r²SCAN with HSE06 band edges run on interface between Zr₂Ga and AlN(0001̄) (remark: this method failed its lab check) finished: electron injection barrier = 1.87 eV, hole injection barrier = 3.74 eV
r²SCAN+rVV10 with HSE06 band edges run on Pt(111)/trigonal SiO₂(101̄0) stack, fit 3 (remark: this method failed a lab check: a barrier's change between two metals on one substrate) finished: electron injection barrier = 4.60 eV, hole injection barrier = 3.26 eV [observed: Pt on SiO2 (amorphous): Schottky barrier for electrons = 4.4 eV (film)]